| compound | space group | case | functional | result |
|---|---|---|---|---|
| CuLa2Pd4Sb3 | #115 | - | r2SCAN meta-GGA | states at the Fermi level per eV per atom of its element (La 5d) 0.51; states at the Fermi level per eV per atom of its element (La 4f) 0.085; states at the Fermi level per eV per atom of its element (Pd 4d) 0.20; states at the Fermi level per eV per atom of its element (Cu 3d) 0.080; states at the Fermi level per eV per atom of its element (Sb 5s) 0.019; states at the Fermi level per eV per atom of its element (Sb 5p) 0.31 |
| AgAl2AuO4 | #187 | under 5 GPa pressure | DFT-LDA | calculated band gap 0.53 eV |